Calculated properties

formula, symmetry, method, lowest optical phonon at the zone centre (negative if imaginary) [cm⁻¹]
2H-SnS2, -, PBE+D3(BJ), 201.4
Al2SbP, R-3m, DFT-LDA, 112.5
hexagonal NbCu, P63/mmc, vdW-DF2, 121.1
orthorhombic ordered Ge0.9Sn0.1, Imm2, PET-OMat-S (machine-learned potential), 49.92